DFT results

Calculations on Zr4VIrGa2 (space group I4/mmm) with PBEsol+DMFT yield a γ$_{el}$ of 21.328 mJ/(mol K²).
With r²SCAN, we obtain for PdSb2O6 (space group P42/mnm) a heat capacity at constant volume (50 K) of 20.7 J/(mol K), a heat capacity at constant volume (100 K) of 65.7 J/(mol K), a heat capacity at constant volume (200 K) of 131.4 J/(mol K), a heat capacity at constant volume (298 K) of 168.3 J/(mol K), a heat capacity at constant volume (600 K) of 207.0 J/(mol K) and a heat capacity at constant volume (1000 K) of 217.8 J/(mol K).
Calculations on MoRu3 (space group P-6m2) with r²SCAN yield an energy above the ground-state hull of 108 meV atom⁻¹, an energy of cohesion of 6.07 eV per atom, a DOS(E$_F$) of 0.97 per eV per atom, a γ$_{bare}$ of 9.12 mJ/(mol K²) and a ρ of 11.82 g/cm3.
Calculations on tetragonal In$_2$NiPd$_9$ (space group P4/mmm) with r²SCAN yield an energy above the ground-state hull of 49 meV atom⁻¹, an energy of cohesion of 4.16 eV per atom, a DOS(E$_F$) of 0.84 per eV per atom, a γ$_{bare}$ of 23.6 mJ/(mol K²) and a ρ of 11.26 g/cm3.
With r2SCAN+rVV10, we obtain for amorphous Si77K23 oxide (remark: a learned potential made the glass) a phonon entropy at 300 K of 2.04 k_B per atom and a ZPE of 95.4 meV atom⁻¹.
Calculations on tetragonal AlCa$_2$Pt$_4$Sn$_3$ (space group P$\bar{4}$m2) with r²SCAN yield an energy above the ground-state hull of 93 meV atom⁻¹, an energy of cohesion of 4.88 eV per atom, a DOS(E$_F$) of 0.47 per eV per atom, a γ$_{bare}$ of 11.0 mJ/(mol K²), a ρ of 9.67 g/cm3 and an E$_{form}$ (SOC) of -0.826 eV per atom.
With PBEsol+DMFT, we obtain for orthorhombic InMo$_2$Sn$_3$ (space group Fmm2) a γ$_{el}$ of 10.968 mJ/(mol K²).
With r²SCAN, we obtain for orthorhombic CuSbSe (space group Pmn2$_1$) an energy above the ground-state hull of 62 meV atom⁻¹, an energy of cohesion of 3.09 eV per atom, a DOS(E$_F$) of 0.34 per eV per atom, a γ$_{bare}$ of 2.40 mJ/(mol K²), a ρ of 6.84 g/cm3 and an E$_{form}$ (SOC) of -0.105 eV per atom.